Computed values

crystal & symmetry & theory & result \\
\hline
TaNbS & P4/nmm & vdW-DF-cx & unit cell volume 99.12 Å³; number of formula units Z 2; volume per atom 16.52 Å³ \\
MoPt$_{3}$ & I4/mmm & DFT (PBEsol) & unit cell volume (8 atoms) 119.4 Å³; volume per atom 14.92 Å³ \\
Sc$_{2}$Ir$_{4}$PtBeB$_{2}$ & P4/mbm & r2SCAN meta-GGA & unit cell volume (20 atoms) 256.6 Å³ \\
In3AlP2Sb2 & P3m1 & r2SCAN meta-GGA & unit cell volume 230.3 Å³; number of formula units Z 1; volume per atom 28.79 Å³ \\
K4GaCl5 & I4/m & r²SCAN+rVV10 & unit cell volume (20 atoms) 591.8 Å³ \\
CsLiO & P4/nmm & r²SCAN+rVV10 & unit cell volume (6 atoms) 104.9 Å³; volume per atom 17.49 Å³ \\
Ca$_{2}$GaPbN & P2$_{1}$/m & r²SCANh & unit cell volume (10 atoms) 218.0 Å³ \\
BiSb3Se2Te4 & Cm & rev-vdW-DF2 & unit cell volume 646.9 Å³; number of formula units Z 2 \\
PtIn$_{5}$ & I4/mcm & r2SCAN meta-GGA & unit cell volume 555.4 Å³; number of formula units Z 4 \\
YNi$_{2}$GeSb & I4mm & DFT (PBEsol) & unit cell volume 172.6 Å³; number of atoms in the cell 10 \\
CaYON & P2$_{1}$/c & DFT (PBE) & unit cell volume 234.2 Å³; number of formula units Z 4 \\
cubic antiperovskite Ca$_{3}$GeO & Pm-3m & r2SCAN meta-GGA & unit cell volume (Z = 1) 104.1 Å³; volume per atom 20.82 Å³ \\
CsBa2I5 & Immm & r²SCAN+rVV10 & unit cell volume 771.0 Å³; number of atoms in the cell 16 \\
NaHg2O2Cl & Cccm & r²SCAN+rVV10 & unit cell volume 466.6 Å³; number of formula units Z 4 \\
NbCoMo4 & Cmm2 & HISS & unit cell volume 177.1 Å³; number of formula units Z 2 \\
Ni$_{5}$PdSi$_{3}$ & Amm2 & r2SCAN meta-GGA & unit cell volume 205.0 Å³; number of formula units Z 2 \\
HoIr & Pm-3m & revPBE+D3 & unit cell volume 37.92 Å³; number of formula units Z 1; volume per atom 18.96 Å³ \\
AgMnTiS$_{4}$ & Imma & MACE-MPA-0 (machine-learned potential) & unit cell volume (Z = 4) 554.7 Å³; volume per atom 19.81 Å³ \\
Ti$_{3}$Mo$_{3}$Co$_{7}$ & R3m & r²SCAN+rVV10 & unit cell volume (hexagonal axes) 482.5 Å³; number of atoms in the cell 39; volume per atom 12.37 Å³ \\
BaGa$_{2}$B$_{2}$O$_{7}$ & R32 & MACE-MPA-0 (machine-learned potential) & unit cell volume (hexagonal axes, 36 atoms) 582.6 Å³; volume per atom 16.18 Å³ \\
Na$_{2}$SnCl$_{6}$ & Fm-3m & WC & unit cell volume 909.6 Å³; number of atoms in the cell 36 \\
CsTlIn$_{2}$I$_{8}$ & R-3 & r²SCAN+rVV10 & unit cell volume (hexagonal axes, Z = 3) 1652 Å³ \\
Sr$_{2}$BiTaO$_{6}$ & P2$_{1}$/c & vdW-DF-C09 & unit cell volume (20 atoms) 297.3 Å³ \\
CdInGaO$_{4}$ & Imma & MACE-MPA-0+D3(BJ) (machine-learned potential) & unit cell volume (Z = 4) 360.3 Å³; volume per atom 12.87 Å³ \\